- monoclinic RbK3Zn2As2H2 in #6, uniaxial [001] strain of -1.2%: DFT (PBEsol) calculated smallest direct gap 1.720 eV